RPBE predicts that Cu₃Ni [Pmmm, #47] has a calculated electronic band gap of 0.00 eV. As measured, Cu0.75Ni0.25 (alloy, Fm-3m) has a band gap of 0 eV (metallic, no gap).